Simulation summary

[r2SCAN shifted to the HSE06 gap] monoclinic Pu₃ZnTl₂O₁₂ in C2/m: zero-frequency electronic refractive index = 2.25, ε_inf = 5.04, index of refraction n for 589 nm light = 2.41, long-wavelength refractive-index anisotropy = 0.084, 589 nm birefringence = 0.225, threshold energy for direct absorption of 1 per micrometer = 2.58 eV
[r2SCAN shifted to the HSE06 gap] rhombohedral Cm₆ReO₁₂ in R-3: zero-frequency electronic refractive index = 2.27, ε_inf = 5.15, index of refraction n for 589 nm light = 2.38, long-wavelength refractive-index anisotropy = 0.069, 589 nm birefringence = 0.188, threshold energy for direct absorption of 1 per micrometer = 1.88 eV
[r2SCAN shifted to the HSE06 gap] scheelite-type europium(III) vanadate: zero-frequency electronic refractive index = 2.17, ε_inf = 4.70, index of refraction n for 589 nm light = 2.27, long-wavelength refractive-index anisotropy = 0.090, 589 nm birefringence = 0.117, Vd = 11
[r2SCAN shifted to the HSE06 gap] BiSc2RuO8 in Cmmm: zero-frequency electronic refractive index = 2.69, ε_inf = 7.22, index of refraction n for 589 nm light = 2.98, long-wavelength refractive-index anisotropy = 0.607, 589 nm birefringence = 0.896, threshold energy for direct absorption of 1 per micrometer = 1.56 eV
[r2SCAN+rVV10 shifted to the HSE06 gap] N2S3O in Cc: zero-frequency electronic refractive index = 2.13, ε_inf = 4.52, index of refraction n for 589 nm light = 2.28, long-wavelength refractive-index anisotropy = 0.544, 589 nm birefringence = 0.728, Vd = 7.3
[r2SCAN shifted to the HSE06 gap] trigonal IrPdBaO₆ in P312: zero-frequency electronic refractive index = 2.55, ε_inf = 6.51, index of refraction n for 589 nm light = 3.08, long-wavelength refractive-index anisotropy = 0.307, 589 nm birefringence = 0.360, threshold energy for direct absorption of 1 per micrometer = 1.93 eV
[r2SCAN+U+rVV10 shifted to the HSE06 gap] trigonal MoOF in P3m1: zero-frequency electronic refractive index = 2.09, ε_inf = 4.35, index of refraction n for 589 nm light = 2.17, long-wavelength refractive-index anisotropy = 0.253, 589 nm birefringence = 0.289, Vd = 13
[r2SCAN+rVV10 shifted to the HSE06 gap] tetragonal In₂BePo₄ in I-4: zero-frequency electronic refractive index = 3.41, ε_inf = 11.6, index of refraction n for 589 nm light = 4.53, long-wavelength refractive-index anisotropy = 0.194, 589 nm birefringence = 0.288, threshold energy for direct absorption of 1 per micrometer = 0.95 eV
[r2SCAN shifted to the HSE06 gap] RbBaRhF6 in F-43m: zero-frequency electronic refractive index = 1.60, ε_inf = 2.57, index of refraction n for 589 nm light = 1.62, Vd = 65, threshold energy for direct absorption of 1 per micrometer = 4.92 eV, theoretical excess of the optical onset over the energy gap = 0.28 eV
[r2SCAN+rVV10 shifted to the HSE06 gap] monoclinic AlBa₂LiS₄ in P2₁/m: zero-frequency electronic refractive index = 2.13, ε_inf = 4.52, index of refraction n for 589 nm light = 2.20, long-wavelength refractive-index anisotropy = 0.034, 589 nm birefringence = 0.036, Vd = 22
[r2SCAN shifted to the HSE06 gap] tetragonal ScCaNaF₆ in P4₂nm: zero-frequency electronic refractive index = 1.42, ε_inf = 2.01, index of refraction n for 589 nm light = 1.42, long-wavelength refractive-index anisotropy = 0.024, 589 nm birefringence = 0.024, Vd = 88
[r2SCAN+U shifted to the HSE06 gap] tetragonal NbZrCrO₆ in P4₂nm: zero-frequency electronic refractive index = 2.22, ε_inf = 4.93, index of refraction n for 589 nm light = 2.29, long-wavelength refractive-index anisotropy = 0.121, 589 nm birefringence = 0.128, Vd = 24
[r2SCAN shifted to the HSE06 gap] orthorhombic Sc₂Cu₂Ra₄O₉ in Fmmm: zero-frequency electronic refractive index = 2.23, ε_inf = 4.97, index of refraction n for 589 nm light = 2.54, long-wavelength refractive-index anisotropy = 0.549, 589 nm birefringence = 1.066, threshold energy for direct absorption of 1 per micrometer = 2.41 eV
[r2SCAN+rVV10 shifted to the HSE06 gap] RbNp2SbS8 in Cm: zero-frequency electronic refractive index = 2.47, ε_inf = 6.08, index of refraction n for 589 nm light = 2.71, long-wavelength refractive-index anisotropy = 0.356, 589 nm birefringence = 0.511, threshold energy for direct absorption of 1 per micrometer = 2.27 eV
[r2SCAN+rVV10 shifted to the HSE06 gap] monoclinic PdAs₂F₈ in C2/m: zero-frequency electronic refractive index = 1.65, ε_inf = 2.71, index of refraction n for 589 nm light = 1.68, long-wavelength refractive-index anisotropy = 0.228, 589 nm birefringence = 0.262, Vd = 27
[r2SCAN shifted to the HSE06 gap] rhombohedral pyrochlore Zn₂La₃Sb₃O₁₄: zero-frequency electronic refractive index = 1.96, ε_inf = 3.85, index of refraction n for 589 nm light = 2.00, long-wavelength refractive-index anisotropy = 0.024, 589 nm birefringence = 0.026, Vd = 40
[r2SCAN+rVV10 shifted to the HSE06 gap] monoclinic AlCsSe₂ in C2/c: zero-frequency electronic refractive index = 2.03, ε_inf = 4.11, index of refraction n for 589 nm light = 2.10, long-wavelength refractive-index anisotropy = 0.074, 589 nm birefringence = 0.082, Vd = 21
[r2SCAN+rVV10 shifted to the HSE06 gap] triclinic C₂₄H₂₄MnN₂O₈ in P-1: zero-frequency electronic refractive index = 1.80, ε_inf = 3.24, index of refraction n for 589 nm light = 1.85, long-wavelength refractive-index anisotropy = 0.496, 589 nm birefringence = 0.579, threshold energy for direct absorption of 1 per micrometer = 2.70 eV
[r2SCAN+U shifted to the HSE06 gap] trigonal CeLi₂Cs₃Br₈ in P-3m1: zero-frequency electronic refractive index = 1.62, ε_inf = 2.62, index of refraction n for 589 nm light = 1.64, long-wavelength refractive-index anisotropy = 0.018, 589 nm birefringence = 0.019, Vd = 44
[r2SCAN+rVV10 shifted to the HSE06 gap] orthorhombic Ba₃P₂O in Pbam: zero-frequency electronic refractive index = 2.75, ε_inf = 7.56, index of refraction n for 589 nm light = 3.06, long-wavelength refractive-index anisotropy = 0.032, 589 nm birefringence = 0.188, threshold energy for direct absorption of 1 per micrometer = 1.63 eV
[r2SCAN+rVV10 shifted to the HSE06 gap] trigonal Sr₂TeI₂ in P-3m1: zero-frequency electronic refractive index = 2.04, ε_inf = 4.15, index of refraction n for 589 nm light = 2.12, long-wavelength refractive-index anisotropy = 0.019, 589 nm birefringence = 0.027, Vd = 16
[r2SCAN shifted to the HSE06 gap] rhombohedral EuAl₂O₇B₂ in R32: zero-frequency electronic refractive index = 1.55, ε_inf = 2.40, index of refraction n for 589 nm light = 1.56, long-wavelength refractive-index anisotropy = 0.041, 589 nm birefringence = 0.044, Vd = 43
[r2SCAN+rVV10 shifted to the HSE06 gap] SmSI-type hafnium chloronitride: zero-frequency electronic refractive index = 2.25, ε_inf = 5.05, index of refraction n for 589 nm light = 2.31, long-wavelength refractive-index anisotropy = 0.084, 589 nm birefringence = 0.097, Vd = 28
[r2SCAN shifted to the HSE06 gap] Y2O3 in Pbca: zero-frequency electronic refractive index = 1.93, ε_inf = 3.71, index of refraction n for 589 nm light = 1.96, long-wavelength refractive-index anisotropy = 0.025, 589 nm birefringence = 0.027, Vd = 43; vs measured: Y2O3 (Ia-3): refractive index 1.92 (mean index), electronic permittivity 3.64